DFT results

TlAg5Se3 (space group #125) was studied in r2SCAN+rVV10, where its unit cell volume equals 385.9 Å³, its number of atoms in the cell equals 18 and its volume per atom equals 21.44 Å³.
BaLa2BeS5 (space group P21/c) was studied in r²SCAN, where its unit cell volume (Z = 4) equals 837.7 Å³.